DFT results

Compound; Symmetry; Method; Remark; Result
palladium diarsenide contact on 6H-SiC(0001); -; r2SCAN with HSE06 band edges; this method failed its lab check; "electron barrier 0.66 eV; hole barrier 2.25 eV"
Ti-V-Pd compound TiV2Pd8; C2/m; r2SCAN; -; "quadrupole coupling size (V) 1.17 MHz; highest NQR line (V) 0.235 MHz"